formula  space group  functional  remark  result
Mn3O10Sr4  No. 139  r²SCAN+U  -  unit cell volume (Z = 2) 399.2 Å³
AuIn3  No. 136  SevenNet-0 (machine-learned potential)  -  unit cell volume (16 atoms) 432.3 Å³
Cd2MnZn4  No. 139  MACE-MPA-0 (machine-learned potential)  not the ground state  unit cell volume (14 atoms) 250.8 Å³
Rh3Ti5  No. 229  PET-OMat-S (machine-learned potential)  -  unit cell volume (Z = 2) 243.3 Å³
PbLaS  P4/nmm  r²SCAN+rVV10  -  volume of the unit cell 165.5 Å³; number of atoms in the cell 6
GeRu8Si3  No. 6  BEEF-vdW  -  unit cell volume 162.5 Å³; number of formula units Z 1; volume per atom 13.54 Å³
LuScO3  P2/m  PBEsol  -  conventional cell volume 117.4 Å³; number of atoms in the cell 10
δ-NTi  -  MACE-MPA-0 (machine-learned potential)  -  volume of the unit cell (Z = 4) 76.22 Å³
AgPt  No. 187  EAM (force field)  -  conventional cell volume (Z = 1) 30.95 Å³
CdSe2Te2Zn3  No. 156  r²SCAN+D3(BJ)-ATM  -  unit cell volume 214.1 Å³; number of atoms in the cell 8; volume per atom 26.76 Å³
Ni3N  P6322  revTPSS  -  volume of the unit cell (8 atoms) 76.16 Å³
In2SSe  No. 187  MACE-MPA-0+D3(BJ) (machine-learned potential)  -  conventional cell volume 229.4 Å³; number of atoms in the cell 8
TiS2  Pbcn  LDA  -  unit-cell volume 211.6 Å³; number of atoms in the cell 12; volume per atom 17.63 Å³
full-Heusler GeRu2Ti  -  PBE0  -  unit-cell volume 217.4 Å³; number of atoms in the cell 16
AgBPt3  No. 166  r2SCAN  -  unit-cell volume (hexagonal axes, Z = 6) 435.3 Å³; volume per atom 14.51 Å³
AlKMo2O8  No. 164  HSE06  -  unit cell volume (12 atoms) 193.3 Å³
Ag4BaCa  No. 191  r2SCAN  -  unit cell volume 158.5 Å³; number of atoms in the cell 6
CoTa  No. 221  LDA  not the ground state; doubtful  unit-cell volume (2 atoms) 26.92 Å³; volume per atom 13.46 Å³
CCsFO3Pb2Po  No. 160  HSEsol  -  conventional cell volume (hexagonal axes) 649.1 Å³; number of formula units Z 3
PtSbSr  No. 194  r²SCAN+rVV10  -  unit cell volume 319.6 Å³; number of atoms in the cell 12
2H β-GaSe  -  LDA  -  unit-cell volume (8 atoms) 188.0 Å³; volume per atom 23.50 Å³
AuNiSn2  No. 164  vdW-DF  -  cell volume V 86.64 Å³; number of formula units Z 1
Hf2KLuO6  No. 25  MACE-MPA-0 (machine-learned potential)  -  volume of the unit cell (10 atoms) 140.8 Å³; volume per atom 14.08 Å³
Ba2O11Te2V2  No. 11  r²SCAN+U  -  unit cell volume (34 atoms) 555.9 Å³
BiGa3PSb  No. 8  MACE-MPA-0 (machine-learned potential)  -  unit cell volume (12 atoms) 326.5 Å³
Ga3AlP2Sb2  P3m1  HSE06  -  unit-cell volume (8 atoms) 196.8 Å³
OS3Sn2  No. 12  r²SCAN+rVV10  -  unit-cell volume 949.0 Å³; number of atoms in the cell 48
Al2Ga3N3Sb2  No. 8  PBEsol  -  unit cell volume (20 atoms) 345.0 Å³
BF5HNa  No. 9  r2SCAN  -  cell volume (Z = 4) 379.2 Å³
Fe3AlSb  I4/m  r2SCAN  -  unit cell volume 643.2 Å³; number of formula units Z 8
Ca2IrO6Ti  No. 14  r2SCAN  -  unit-cell volume (Z = 2) 226.0 Å³
GaPtSi  No. 216  r2SCAN  -  unit cell volume 199.8 Å³; number of formula units Z 4